- Ba<sub>2</sub>SrPt<sub>4</sub>Sb<sub>3</sub> (space group P-4m2): r2SCAN+rVV10 mean Bader atomic volume of barium 26.1 Å^3, mean Bader atomic volume of strontium 17.6 Å^3, mean Bader atomic volume of platinum 26.9 Å^3, mean Bader atomic volume of antimony 24.6 Å^3
- KAlTe2 (space group I-42d): PET-OMAD-S+D3(BJ) (machine-learned potential) (remark: doubtful: it relaxed to a cell whose proportions differ from the given one's by over 8%) E<sub>form</sub> -0.66 eV per atom
- BaC<sub>4</sub>O<sub>4</sub> (space group I4/mcm), calculated at 300 K: r²SCAN phonon frequency at which cumulative κ<sub>lat</sub> reaches 50% of the total 48 cm-1, phonon frequency at which cumulative κ<sub>lat</sub> reaches 90% of the total 98 cm-1
- 4H-SnS<sub>2</sub> (space group P6<sub>3</sub>mc), under uniaxial strain of +1% in the [11-20] direction: HSE06+D3 absorption edge at α = 10 μm⁻¹ 3.671 eV, power reflection coefficient at 589 nm 20.45 %, refractive index at 589 nm 2.651, extinction coefficient k at 589 nm 0.000, refractive index at 193 nm 2.846, extinction coefficient k at 193 nm 1.933; vs expt.: unstrained SnS2 (P-3m1): refractive index = 2.16 (at 589 nm, least principal value)